Task: estimate the r2SCAN+rVV10 result for Cs2SnO2Se (Cmcm).
Answer: computed band gap 2.51 eV